First-principles data

- K3IF8 in No. 139: r2SCAN meta-GGA energy offset between the first and second valence bands 0.77 eV
- C16H10BrFO in No. 2: r²SCAN+rVV10 energy offset between the first and second valence bands 0.14 eV
- RbC2N3 in P21/c: r2SCAN meta-GGA energy offset between the first and second valence bands 0.00 eV
- La3CuO2Se3 in Pnma: r2SCAN meta-GGA energy offset between the first and second valence bands 0.07 eV
- K2AcReN4 in I-4: r2SCAN meta-GGA energy offset between the first and second valence bands 0.00 eV
- Sr2CsAtO6 in No. 146: r2SCAN meta-GGA energy offset between the first and second valence bands 0.03 eV
- AlSr2SbS5 in No. 36: r2SCAN meta-GGA energy offset between the first and second valence bands 0.05 eV
- AlLi3Cs2O4 in No. 72: r2SCAN meta-GGA energy offset between the first and second valence bands 0.07 eV
- Ac2AsH3 in C2/m: r2SCAN meta-GGA energy offset between the first and second valence bands 0.00 eV
- C6H7BrN2O2 in Fdd2: r²SCAN+rVV10 energy offset between the first and second valence bands 0.00 eV
- C24H26N8 in P-1: r²SCAN+rVV10 energy offset between the first and second valence bands 0.00 eV
- Nb2BaO6 in No. 162: r2SCAN meta-GGA energy offset between the first and second valence bands 0.32 eV
- Tl2SeO4 in No. 19: r2SCAN meta-GGA energy offset between the first and second valence bands 0.00 eV
- Y4BaSi5O17 in No. 11: r2SCAN meta-GGA energy offset between the first and second valence bands 0.00 eV
- RhScPr2O6 in No. 14: r2SCAN meta-GGA energy offset between the first and second valence bands 0.00 eV
- C14H18Cl2HgN2 in No. 117: r²SCAN+rVV10 energy offset between the first and second valence bands 0.00 eV